Simulation summary

| formula | symmetry | system | method | result |
|---|---|---|---|---|
| PtRhSb<sub>4</sub> | No. 14 | - | r2SCAN | field gradient Vzz (Rh) -2.26 ×10²¹ V/m² |
| NbPd<sub>2</sub>Sn<sub>2</sub>Y | No. 31 | p-type carriers | HSE06 with spin–orbit coupling | Seebeck coefficient at 300 K (doping 1e+18 per cm³) 511 μV/K; Seebeck coefficient at 300 K (doping 1e+19 per cm³) 317 μV/K; Seebeck coefficient at 300 K (doping 1e+20 per cm³) 158 μV/K; Seebeck coefficient at 300 K (doping 1e+21 per cm³) 70 μV/K |